Ce2Rh2In (space group P4/mbm) / r²SCAN / total magnetic moment per atom 0.09 μ_B/atom